* Nb-W compound NbW2 (I4/mmm, tetragonal): PET-OMat-S (machine-learned potential) volume of the unit cell (6 atoms) 100.8 Å³
* In5P2N2Sb (Cm): PET-OMat-S (machine-learned potential) conventional cell volume (20 atoms) 463.5 Å³, volume per atom 23.18 Å³
* F2 H2 Li1 Sc1 (R3m, rhombohedral): optB88-vdW volume of the unit cell (hexagonal axes, 18 atoms) 191.8 Å³, volume per atom 10.66 Å³
* fluorite-type LaH2: SCAN volume of the conventional unit cell 181.0 Å³, number of atoms in the cell 12, volume per atom 15.08 Å³
* 1T-TiS2 (P-3m1, trigonal): SCAN+rVV10 cell volume V (Z = 1) 57.58 Å³
* ordered PbS0.25Se0.75 (C2/m, monoclinic): GFN1-xTB (tight binding) conventional cell volume (16 atoms) 403.6 Å³
* RhSbS (Pmn21): PBEsol cell volume 112.3 Å³, number of atoms in the cell 6, volume per atom 18.72 Å³
* Ru6Pt (R-3m): PET-OMAD-S (machine-learned potential) volume of the conventional unit cell (hexagonal axes) 285.5 Å³, number of atoms in the cell 21, volume per atom 13.59 Å³